RuCoNi2Si8 (P4mm) was studied in PBE, where its volume of the conventional unit cell (Z = 1) equals 163.6 Å³.
Within r²SCAN, strontium amide (P21/c) is found to have a volume of the conventional unit cell of 323.7 Å³, a number of atoms in the cell of 28 and a volume per atom of 11.56 Å³.
Within PET-OMat-S (machine-learned potential), Sc2MnNiAu8 (I4/mmm) is found to have a volume of the conventional unit cell of 421.4 Å³ and a number of atoms in the cell of 24.
Within MS-B86bl, InAl4P5 (Cm) is found to have a volume of the conventional unit cell of 435.8 Å³ and a number of formula units Z of 2.
Er2CoGa3 (P63/mmc) was studied in PBE, where its volume of the conventional unit cell equals 455.0 Å³, its number of formula units Z equals 4 and its volume per atom equals 18.96 Å³.
Within PET-OMat-S+D3(BJ) (machine-learned potential), CdMg2S2Se (R3m) is found to have a volume of the conventional unit cell (hexagonal axes, 18 atoms) of 437.7 Å³.
Within PBEsol, Zr3Ge3N8 (R-3m) is found to have a volume of the conventional unit cell (hexagonal axes) of 496.0 Å³ and a number of formula units Z of 3.
IrCoNi2Al4 (Cm) was studied in PBEsol, where its volume of the conventional unit cell (32 atoms) equals 388.5 Å³ and its volume per atom equals 12.14 Å³.
Y4CTe2Se (P2/m) was studied in r²SCAN, where its volume of the conventional unit cell (Z = 1) equals 197.4 Å³.
In3GaPSbAs2 (Pm) was studied in LDA, where its volume of the conventional unit cell equals 213.0 Å³, its number of atoms in the cell equals 8 and its volume per atom equals 26.63 Å³.
Within PET-OMat-S (machine-learned potential), V4Cr2N3 (C2) is found to have a volume of the conventional unit cell of 183.5 Å³, a number of formula units Z of 2 and a volume per atom of 10.19 Å³.
Within r²SCAN, ZrGeO4 (C2/m) is found to have a volume of the conventional unit cell (Z = 4) of 312.1 Å³.
Within MACE-MPA-0 (machine-learned potential), BaNdMn2O5 (P4/mmm) is found to have a volume of the conventional unit cell of 129.3 Å³, a number of atoms in the cell of 9 and a volume per atom of 14.37 Å³.
Within r²SCAN, NiTh2N3 (Immm) is found to have a volume of the conventional unit cell (12 atoms) of 170.9 Å³ and a volume per atom of 14.24 Å³.
CsAgS3 (C2/c) was studied in r2SCAN+rVV10, where its volume of the conventional unit cell (Z = 4) equals 542.8 Å³.
Sr2ZrTiO6 (P4/mmm) was studied in r²SCAN, where its volume of the conventional unit cell equals 131.5 Å³ and its number of formula units Z equals 1.
Within r²SCAN, Zr2Sb2O7 (C2/c) is found to have a volume of the conventional unit cell of 592.2 Å³ and a number of atoms in the cell of 44.
C15 HfW2 was studied in PBEsol, where its volume of the conventional unit cell (Z = 8) equals 429.4 Å³.
LiSnN (P63mc) was studied in PBEsol, where its volume of the conventional unit cell equals 89.27 Å³ and its number of atoms in the cell equals 6.
Within PBE, Zn2SnGeO6 (R3) is found to have a volume of the conventional unit cell (hexagonal axes) of 324.1 Å³ and a number of formula units Z of 3.
Within r2SCAN+U, Ca2NiF7 (C2/m) is found to have a volume of the conventional unit cell of 274.8 Å³ and a number of formula units Z of 2.
CuCd4O5 (C2/c) was studied in r2SCAN+U, where its volume of the conventional unit cell equals 500.0 Å³ and its number of atoms in the cell equals 40.
MgHgTe2 (Pmn21) was studied in SevenNet-l3i5 (machine-learned potential), where its volume of the conventional unit cell equals 264.4 Å³, its number of formula units Z equals 2 and its volume per atom equals 33.05 Å³.
Within r²SCAN, CaYAl (P63/mmc) is found to have a volume of the conventional unit cell of 164.9 Å³ and a number of formula units Z of 2.